{"compound": "Cs2Rb2Cu2PAs", "space_group": "Pm", "method": "OFR2", "theoretical VBM–CBM gap [eV]": 0.94}
{"compound": "LuRu3O9", "space_group": "P21/m", "method": "r2SCAN", "magnetization M [μ_B/atom]": 0.00}
{"compound": "amorphous iron-phosphorus-carbon (75 at.% Fe, 15 at.% P and 10 at.% C)", "method": "r2SCAN", "remark": "a learned potential made the glass", "mass density [g/cm3]": 7.05}
{"compound": "MnRh2Ga", "space_group": "Fm-3m", "system": "(110) surface, 10.6 Å film", "method": "HSE06", "density of states N(E) averaged over approximately E_F ± 0.2 eV [states/eV per atom]": 0.248, "near-E_F spin polarization [%]": -8.61, "maximum atom-resolved spin moment [Bohr magnetons]": 4.415}
{"compound": "β-RbSmMo2O8", "system": "substitutional magnesium on the samarium site, growth conditions most conducive to defect formation", "method": "r²SCAN with HSE06 band edges", "defect formation energy at the valence band maximum (q = +1) [eV]": 1.55, "defect formation energy at the valence band maximum (q = 0) [eV]": 1.71, "defect formation energy at the valence band maximum (q = -1) [eV]": 3.32}
{"compound": "manganese metagermanate ilmenite (0001) surface", "system": "Mn termination above 3 O", "method": "r²SCAN+U", "theoretical E_gap at the surface [eV]": 2.42}
{"compound": "CaMg3SiN4", "space_group": "I41/a", "system": "calcium-on-magnesium antisite, 16f site at (0.01, 0.38, 0.32), most favorable growth conditions for the defect", "method": "r²SCAN with HSE06 band edges", "defect formation energy at the valence band maximum (q = -1) [eV]": 4.53, "defect formation energy at the valence band maximum (q = -2) [eV]": 8.61}
{"compound": "A-lanthanum(III) oxide (10-10) surface", "system": "half a layer of O termination above LaO, from the bulk band edges", "method": "r2SCAN", "surface ionisation energy [eV]": 4.93}
{"compound": "CaLaTeSe", "space_group": "R3m", "method": "r²SCAN+rVV10", "imaginary part of the interband dielectric function at 0.5 eV": 7.5, "imaginary part of the interband dielectric function at 0.75 eV": 5.5, "imaginary part of the interband dielectric function at 1 eV": 5.0, "imaginary part of the interband dielectric function at 1.25 eV": 2.0, "imaginary part of the interband dielectric function at 1.5 eV": 1.4, "imaginary part of the interband dielectric function at 2 eV": 1.7}
{"compound": "BaAg2SiTe4", "space_group": "I222", "method": "HSE06", "theoretical VBM–CBM gap [eV]": 0.18}
{"compound": "Hf4Co7Ge6", "space_group": "Im-3m", "method": "r2SCAN", "vibrational free energy at 50 K [meV per atom]": 35, "vibrational free energy at 100 K [meV per atom]": 32, "vibrational free energy at 200 K [meV per atom]": 16, "vibrational free energy at 298 K [meV per atom]": -11, "vibrational free energy at 600 K [meV per atom]": -135, "vibrational free energy at 1000 K [meV per atom]": -358}
{"compound": "Hf3Rh2Zn3", "space_group": "P-62m", "method": "r2SCAN", "shear modulus G [GPa]": 43.3, "elastic modulus (E) [GPa]": 117, "transverse contraction ratio": 0.35, "ρ [g/cm3]": 11.1, "bulk modulus B [GPa]": 133, "universal elastic anisotropy (A_U)": 0.82}
{"compound": "Sr2Au10AlGa", "space_group": "P-4m2", "system": "under uniaxial strain of -1% in the [001] direction", "method": "PBEsol", "remark": "doubtful", "strain energy [meV per atom]": 0.960}
{"compound": "NaSrNbVO6", "space_group": "P21", "system": "(10-1) surface", "method": "r2SCAN", "surface ionisation energy [eV]": 3.26}
{"compound": "Mn6O11F", "space_group": "Cm", "method": "r²SCAN+U", "μ_0M_s [T]": 0.48}
{"compound": "La2YInC", "space_group": "P4/mmm", "method": "r2SCAN", "La 5d orbital occupancy per atom": 2.0, "La 4f orbital occupancy per atom": 0.2, "centroid of the occupied La 4f PDOS (E_F = 0) [eV]": -1.19, "Y 4d orbital occupancy per atom": 1.7, "In 5s orbital occupancy per atom": 1.2, "centroid of the occupied In 5s PDOS (E_F = 0) [eV]": -4.95}